With r2SCAN, we obtain for monoclinic Co2 Ni4 Zn1 in C2/m, no. 12 a compression modulus of 201 GPa. Calculations on triclinic Co1 F12 O4 S2 Sb2 in P-1, no. 2 with r2SCAN+U+rVV10 yield a compression modulus of 18 GPa. Calculations on orthorhombic Lu2 Pb1 S4 in Pnma, no. 62 with r2SCAN yield a compression modulus of 65 GPa. Calculations on NiGeP3 in Cc with r2SCAN yield a compression modulus of 112 GPa. With r2SCAN, we obtain for LaNiIrGa2 in P4/nmm a compression modulus of 122 GPa. Calculations on orthorhombic Ba2 Cd1 Ge4 Mg3 in C222, no. 21 with PET-OMat-S (machine-learned potential) yield a compression modulus of 41 GPa. Calculations on monoclinic Hf4 In5 Mn2 in P2/m, no. 10 with r2SCAN yield a compression modulus of 92 GPa. With PBEsol, we obtain for BaTb2PdO5 in Pnma a compression modulus of 119 GPa. Calculations on cubic Al2 N1 Ta3 in P4132, no. 213 with r2SCAN yield a compression modulus of 227 GPa. With r2SCAN, we obtain for Sr3Ru2O7 in I4/mmm a compression modulus of 156 GPa. Calculations on orthorhombic BeSiN2 in Pna21 with r2SCAN yield a compression modulus of 236 GPa. Calculations on cubic Co1 Ge1 Mn1 Ti1 in F-43m, no. 216 with r2SCAN yield a compression modulus of 221 GPa. With r2SCAN+rVV10, we obtain for monoclinic Bi1 F8 Sb1 in P21/m, no. 11 a compression modulus of 38 GPa. With r2SCAN, we obtain for orthorhombic ordered Hf1.5Zr2.5N in Ibam, no. 72 a compression modulus of 129 GPa. With r2SCAN, we obtain for orthorhombic Ga3 Hf1 Sc1 in Cmcm, no. 63 a compression modulus of 105 GPa. Calculations on B1 VC with r2SCAN yield a compression modulus of 323 GPa. Calculations on triclinic Al4 Gd4 O11 in P1, no. 1 with r2SCAN yield a compression modulus of 179 GPa. With r2SCAN, we obtain for rhombohedral Al1 Cr2 Mn1 Se6 in R3, no. 146 a compression modulus of 79 GPa. Calculations on CuHf2As3 in P-4m2 with PET-OMat-S (machine-learned potential) yield a compression modulus of 108 GPa. With r2SCAN+rVV10, we obtain for monoclinic GeAs a compression modulus of 34 GPa. With r2SCAN, we obtain for tetragonal Si1 Zr2 in P4/nmm, no. 129 a compression modulus of 123 GPa. With r2SCAN, we obtain for tetragonal Ni9 Sb2 Ta1 in P4/mmm, no. 123 a compression modulus of 198 GPa. With LDA, we obtain for InGa2AlSb4 in R3m a compression modulus of 53 GPa. Calculations on tetragonal As2 Cu6 Sr1 in P4/mmm, no. 123 with r2SCAN yield a compression modulus of 79 GPa. With EAM (force field), we obtain for Co10CuPd in P-6m2 (1 + 1 superlattice) a compression modulus of 174 GPa. With r2SCAN, we obtain for trigonal Ca1 Mg1 Pt2 Si2 in P-3m1, no. 164 a compression modulus of 103 GPa. With r2SCAN, we obtain for tetragonal Ca1 Ni4 Zn9 in I4/mcm, no. 140 a compression modulus of 111 GPa. With r2SCAN, we obtain for tetragonal Bi1 In2 Pt9 in P4/mmm, no. 123 a compression modulus of 207 GPa. With r2SCAN, we obtain for YPt2Zn5 in Immm a compression modulus of 103 GPa. With r2SCAN+rVV10, we obtain for monoclinic C15H9ClO in P21, no. 4 a compression modulus of 13 GPa. Calculations on orthorhombic Ir1 Ni1 Pt1 Ti1 in Pmmm, no. 47 with r2SCAN yield a compression modulus of 257 GPa. Calculations on trigonal Cr2 K3 Na1 O8 in P-3m1, no. 164 with r2SCAN yield a compression modulus of 35 GPa.